Within DFT (r2SCAN), the (010) monoclinic tungsten trioxide surface [P21/c] is found to have a surface energy per unit area of 1.12 J/m^2.
The (321) surface of Mg4Zn11BeS16 [I-42m] was studied in DFT (r2SCAN), where its surface energy per unit area equals 0.82 J/m^2.
The (103) surface of SrPt2Al2 [I4/mmm] was studied in DFT (r2SCAN), where its surface energy per unit area equals 1.06 J/m^2.
The (100) surface of Pb5STe4 [C2/m] (12.9 Å film) was studied in DFT (r2SCAN), where its surface energy per unit area equals 0.29 J/m^2.
the (21-30) HgCd2 surface [P63/mmc] was studied in r2SCAN+rVV10, where its surface energy per unit area equals 0.71 J/m^2.
Within DFT (r2SCAN), the (310) Bi2TiO5 surface [Cmc21] is found to have a surface energy per unit area of 0.63 J/m^2.
The (10-10) surface of Nb2ReMn3 [P63/mmc] was studied in DFT (r2SCAN), where its surface energy per unit area equals 2.31 J/m^2.
Within DFT (r2SCAN), the (110) Fe4CoPt2Ni surface [P4mm] (t_film = 9.4 Å) is found to have a surface energy per unit area of 2.29 J/m^2.